HfZr2TaSe8 [P2/m, No. 10] by rev-vdW-DF2 => N(E) within ~0.4 eV of EF 0.313 states/eV per atom
Mo2OF8 [C2/m, No. 12] by HSE06 => theoretical minimum direct band gap 1.67 eV
MgAu12Al6 [R-3, No. 148] by r²SCAN => unscreened Drude plasma frequency ħω_p 4.73 eV, unscreened plasma energy (minimum over polarisation directions) 4.47 eV, plasmonic figure of merit −ε′/ε″ at 633 nm 0.78, total solar absorptance of an opaque surface 27 %, visible transmittance T_vis at a film thickness of 10 nm 24 %, hyperbolic bandwidth 0.00 eV
ZnIn2Se2S2 [P1, No. 1], mobile electrons by HSE06 + SOC => thermopower at 600 K for a doping level of 1e+18 cm⁻³ -372 uV/K, thermopower at 600 K for a doping level of 1e+19 cm⁻³ -186 uV/K, thermopower at 600 K for a doping level of 1e+20 cm⁻³ -59 uV/K
Rb2ScNpTe4 [P2/m, No. 10] by r2SCAN+rVV10 => E above hull 18 meV atom⁻¹, cohesive energy per atom 4.04 eV/atom, density 5.51 g/cm3, energy of formation including the spin-orbit interaction -1.383 eV/atom
Ca2TiSnSi2O10 [P-1, No. 2], aluminum substituting for silicon by r2SCAN with HSE06 band edges => charge-state transition level (-1/0) referenced to the VBM 1.25 eV, charge-state transition level (-1/0) under the CBM 3.79 eV
Sc4BiPSe2 [P2/m, No. 10] by r²SCAN => mean interband ε″ (800–2500 nm) 7.5
Fe7Co5PtNi [P4mm, No. 99] by PET-OMat-S (machine-learned potential) => Voigt–Reuss–Hill shear modulus 58.23 GPa, VRH Young's modulus 157.3 GPa, stiffness matrix element C11 213.9 GPa, stiffness matrix element C12 145.6 GPa, stiffness matrix element C13 165.0 GPa, stiffness matrix element C33 200.4 GPa